Computed values

Within r2SCAN+rVV10, a-TaZrYHfOx (Ta:Zr:Y:Hf = 43:28:24:5) (remark: a learned potential made the glass) is found to have a density ρ of 6.819 g/cm^3, a Young's modulus (Y) of 107.357 GPa, an average number of nearest neighbors per cation of 6.345, a mean nearest-neighbour bond distance of 2.128 Å and an energy of formation ΔEf of -3.435 eV per atom. Within r2SCAN shifted to the HSE06 gap, half-Heusler TmNiBi (remark: 4f levels left out) is found to have a refractive index n (λ → ∞) of 4.26, an optical dielectric constant of 18.2, an index of refraction n for 589 nm light of 4.93, a direct absorption onset at α = 1 μm⁻¹ of 0.98 eV, a calculated absorption onset relative to the band gap of 0.72 eV and a direct absorption onset at α = 10 μm⁻¹ of 1.35 eV. Within optB86b-vdW, CdY2Ag (space group P4/mmm) (+1.2% (001) biaxial strain) is found to have a V/N of 24.6 Å3/atom. Within r²SCAN, CaIr2Ge2 (space group P4/nmm) is found to have a Re εr at 633 nm wavelength of -5.8 and an imaginary permittivity ε″ at 633 nm of 17. Within r2SCAN with HSE06 band edges, Zr vacancy in ZrCoBi (space group F-43m) (in the growth that favours it most) (remark: further charges may be stable) is found to have a formation energy E_f of the defect with charge 0 for a Fermi level at the top of the valence band of 1.96 eV, a formation energy E_f of the defect with charge -1 for a Fermi level at the top of the valence band of 2.54 eV, a formation energy E_f of the defect with charge -2 for a Fermi level at the top of the valence band of 3.56 eV, a formation energy E_f of the defect with charge -3 for a Fermi level at the top of the valence band of 4.56 eV and a formation energy E_f of the defect with charge -4 for a Fermi level at the top of the valence band of 5.70 eV. CsKSiAs2 (space group C2/m) was studied in r2SCAN+rVV10, where its V/N equals 32.1 Å3/atom. Within MACE-MPA-0+D3(BJ) (machine-learned potential), In3Ga5Se5S3 (space group P3m1) (+1.5% (0001) biaxial strain) (remark: without LO-TO splitting) is found to have a highest optical phonon frequency at Γ of 303 cm⁻¹. a Ni2Si/Si(110) Schottky junction, with segregated Ca was studied in r²SCAN, where its interface energy equals 0.83 J/m2. Within r²SCAN, Ni2RhB (space group Cmcm) is found to have a lightness in the CIE L*a*b* color space of 84, an a* coordinate in CIELAB color space of 0.00, a b* of 6 and a C* (CIELAB color) of 6. Within r²SCAN, Ti3Ni7 (space group P-1) is found to have an average volume of titanium atoms by Bader partitioning of 9.4 Å³ and an average volume of nickel atoms by Bader partitioning of 13.0 Å³. LaRh3Bi (space group Imma) was studied in r²SCAN, where its abs(CQ) for Bi equals 499 MHz and its highest-frequency Bi NQR line equals 83.1 MHz. Within r2SCAN+SOC, holes in kesterite Ag2ZnGeS4 is found to have a Seebeck coefficient at 900 K and a carrier concentration of 1e+18 cm⁻³ of 788 uV/K, a Seebeck coefficient at 900 K and a carrier concentration of 1e+19 cm⁻³ of 592 uV/K, a Seebeck coefficient at 900 K and a carrier concentration of 1e+20 cm⁻³ of 394 uV/K and a Seebeck coefficient at 900 K and a carrier concentration of 1e+21 cm⁻³ of 200 uV/K. Within r²SCAN, Ni3Bi2S2 (space group C2/m) is found to have a sulfur electric field gradient (Vzz) of -1.96 ×10²¹ V/m², a quadrupole asymmetry parameter for sulfur of 0.59, an abs(CQ) for S of 3.29 MHz and a highest-frequency S NQR line of 1.74 MHz. Within r2SCAN+rVV10, Mg5Bi2 (space group C2/c) is found to have a Fermi-level DOS including spin-orbit effects of 0.40 per eV per atom. Ba4CuO5 (space group I4/m) was studied in HSE06, where its calculated bandgap equals 2.81 eV. Within HSE06+SOC, holes in SnO(SO4) (space group C2/c) (remark: The holes are so heavy that they may hop rather than move in bands, which the calculation assumes) is found to have a Seebeck coefficient at 300 K and a carrier concentration of 1e+18 cm⁻³ of 781 uV/K, a Seebeck coefficient at 300 K and a carrier concentration of 1e+19 cm⁻³ of 582 uV/K, a Seebeck coefficient at 300 K and a carrier concentration of 1e+20 cm⁻³ of 384 uV/K and a Seebeck coefficient at 300 K and a carrier concentration of 1e+21 cm⁻³ of 185 uV/K.